| crystal | space group | method | remark | result |
|---|---|---|---|---|
| Tl(HF)2(AsF6)F2 | P21/c | HSE06 | - | computed least direct gap 3.95 eV; computed band gap with spin-orbit coupling 3.91 eV; computed least direct gap with spin-orbit coupling 3.91 eV |
| Bi4MgO8 | P1 | r2SCAN | signs depend on the cell's orientation | piezoelectric strain coefficient (d11) -10.1 pC/N; piezoelectric strain coefficient (d12) 1.1 pC/N; piezoelectric strain coefficient (d13) -0.1 pC/N; piezoelectric strain coefficient (d14) -13.6 pC/N; piezoelectric strain coefficient (d15) 24.7 pC/N; piezoelectric strain coefficient (d16) 10.1 pC/N |
| long-period superstructure ε-Cu3Sn | - | r2SCAN | - | highest phonon frequency 220 cm-1; mean phonon frequency 132 cm-1; Debye temperature of the mean phonon frequency 254 K; widest phonon gap 0 cm-1; zero point energy 24.6 meV/atom; isochoric specific heat at 298 K 0.311 J/(g K) |
| La8Mg2Al | C2/m | r2SCAN | - | mean Bader charge (La) 0.37 e; mean Bader charge (Mg) -0.61 e; mean Bader charge (Al) -1.77 e |
| La2VIr3P4 | P-4m2 | r2SCAN | - | nearest neighbours (Ir–P) 2.36 Å; nearest neighbours (V–P) 2.46 Å; nearest neighbours (La–P) 3.12 Å |
| BiAlO4 | Cmmm | HSE06 | - | computed band gap 1.5 eV |
| CrSi2-type WAl2 | - | r2SCAN | - | computed band gap 0.0 eV |
| Ca4AuBi | P21/m | r2SCAN | - | mean Bader basin volume (Ca) 17.6 Å³; mean Bader basin volume (Au) 53.9 Å³; mean Bader basin volume (Bi) 61.0 Å³ |